Computed values

Task: estimate the r2SCAN meta-GGA result for orthorhombic Ir3OsNi2Hf2 [Cmmm].
Answer: V/N 15 A^3/atom